First-principles data

| crystal | symmetry | functional | remark | total magnetic moment per formula unit [μB] |
|---|---|---|---|---|
| monoclinic Mg3MnCr8O16 | #8 | PBE+U | another spin order may be lower | 5.01 |
| rhombohedral Sb2(SeO6)(SO4)2 | #148 | r2SCAN+rVV10 | - | 0.00 |
| tetragonal Ce3V2N7 | #139 | r2SCAN meta-GGA | - | 0.00 |
| triclinic NiSnGe2O7 | #1 | r2SCAN+U | the magnetic order is undecided | 0.00 |
| orthorhombic PbMnF4 | #36 | DFT (PBE) | - | 0.00 |
| hcp FeH | P63/mmc | r2SCAN meta-GGA | - | 2.6 |
| orthorhombic Li2MnAlO4 | #31 | rSCAN | another spin order may be lower | 4.0 |
| rhombohedral Ni2Bi3 | #167 | r2SCAN+rVV10 | - | 0.00 |
| mawbyite (H2PbFe2As2O10) | - | DFT-LDA | other calculations of this phase find no net moment | 6.00 |
| monoclinic Na4NiFe2O6 | #12 | r2SCAN meta-GGA | - | 0.00 |
| tetragonal SrYPd2 | #123 | r2SCAN meta-GGA | - | 0.00 |
| tetragonal yttrium titanium oxysulfide | #139 | r2SCAN+rVV10 | - | 0.00 |
| trigonal SnGeTeI2 | #156 | r2SCAN+rVV10 | - | 0.00 |
| monoclinic FeHfCl6 | #15 | r2SCAN+U+rVV10 | - | 0.00 |
| Mn2Ir | I4/mmm | r2SCAN meta-GGA | - | 0.00 |
| rhombohedral SrSn3 | #166 | DFT (PBEsol) | - | 0.00 |
| triclinic Bi6FeNb3O18 | #1 | r2SCAN meta-GGA | - | 0.00 |
| hexagonal Th4Pa3Ru3 | #186 | r2SCAN meta-GGA | - | 0.00 |
| triclinic Ag24RuSb7O32 | #1 | r2SCAN meta-GGA | the magnetic order is undecided | 3.00 |
| orthorhombic Li2CoF4 | #65 | DFT (PBE) | - | 0.00 |
| tetragonal Mn2GaBi3 | #115 | AM05 | another spin order may be lower | 6.96 |
| GaAlO3 | R32 | r2SCAN meta-GGA | - | 0.00 |
| Ho2Hf2O7 | Fd-3m | r2SCAN meta-GGA | 4f moments left out | 0.00 |
| hemimorphite (Zn4Si2O7(OH)2·H2O) | - | r2SCAN+rVV10 | - | 0.00 |